Q: What does r²SCAN give for Rb$_2$YMg$_3$F$_{12}$ in R$\bar{3}$m, rhombohedral?
A: The shortest Mg–F distance is 1.95 Å, the shortest Y–F distance is 2.17 Å and the shortest Rb–F distance is 3.12 Å.